First-principles data

With r2SCAN+rVV10, we obtain for HfBaSiZrOxNy glass (Hf:Ba:Si:Zr = 50:24:18:8, O:N = 78:22) (remark: a learned potential made the glass) a Cahill minimum lattice thermal conductivity at room temperature of 0.76 W/(m·K), a high-temperature limit of the Cahill-Pohl minimum thermal conductivity of 0.82 W/(m·K), a longitudinal sound velocity of 4.36 km s⁻¹ and a shear sound velocity of 2.29 km s⁻¹.
Calculations on the (001) surface of CrCoSi in #62 (top layer Cr, then Si) with r²SCAN yield a vacuum work function of 4.20 eV.
Calculations on SrAg2Al2 in #129 with r²SCAN yield an average atomic basin volume of strontium from Bader analysis of 19.5 Å³, an average atomic basin volume of silver from Bader analysis of 29.7 Å³ and an average atomic basin volume of aluminum from Bader analysis of 15.5 Å³.
With r2SCAN+rVV10, we obtain for NaLuTe2 in #164 a CBM effective mass of 0.60 m₀.
With HSE, we obtain for Yb2UTaO6 in #12 a calculated band-gap energy of 0.48 eV.
Calculations on Fe2O(CO3)2 in #150 with r2SCAN+U yield an average volume per atom of 17.9 Å3/atom.
With r²SCAN, we obtain for InTaO4 in #12 a formation energy relative to the convex hull of 55 meV per atom, an energy of cohesion of 6.20 eV per atom, a ρ_calc of 6.99 g cm⁻³ and an E_form (SOC) of -2.573 eV per atom.
Calculations on Hf4Nb4ZnIn in #65 with r²SCAN yield an incompressibility of 129 GPa.
Calculations on Nb2Ni2Ru in #127 with r²SCAN yield an unscreened free-carrier plasma energy ħω_p of 3.49 eV, a lowest unscreened intraband plasma energy over electric-field directions of 2.93 eV, an energy of the lowest-lying plasmon of 14.32 eV, a solar-weighted absorptance of an optically thick sample of 40 %, a luminous transmittance of a 10 nm thick film of 12 % and a spectral width of the indefinite-permittivity range of 0.00 eV.
Calculations on Tl2GeTe3O12 in #166 with r²SCAN yield a principal EFG component Vzz at the Tl site of 0.67 ×10²¹ V/m², an asymmetry parameter of the electric field gradient at Tl of 0.00, a principal EFG component Vzz at the Ge site of -0.75 ×10²¹ V/m², an asymmetry parameter of the electric field gradient at Ge of 0.00, a magnitude of the Ge quadrupole coupling constant of 3.54 MHz and a max. NQR freq. (Ge) of 0.590 MHz.
With r²SCAN, we obtain for Y2ScNi in #44 a shortest Sc–Ni bond length of 2.58 Å and a shortest Y–Ni bond length of 2.82 Å.
With r²SCAN, we obtain for CuSbO3F in #2 (absolute temperature 600 K) a 50% thermal conductivity accumulation frequency of 60 cm^-1 and a 90% thermal conductivity accumulation frequency of 225 cm^-1.
With r²SCAN, we obtain for 2-MnP4 in P-1 (at 600 K) a 50% thermal conductivity accumulation frequency of 152 cm^-1 and a 90% thermal conductivity accumulation frequency of 280 cm^-1.
With AM05, we obtain for NbV5 in #164 a calculated band-gap energy of 0.00 eV.
With r²SCAN, we obtain for CsVP2S7 in #5 (absolute temperature 300 K) a 50% thermal conductivity accumulation frequency of 50 cm^-1 and a 90% thermal conductivity accumulation frequency of 253 cm^-1.
Calculations on Y4CTeSe2 in #10 with r²SCAN yield a dip position in the reflection spectrum of 450 nm and a R_min at the reflectivity dip of 22 %.